Computed values

Crystal & Space group & Theory & Unit cell volume (8 atoms) [Å³] & Volume per atom [Å³] \\
\hline
CuRh3 & I4/mmm & optPBE-vdW & 110.0 & 13.75 \\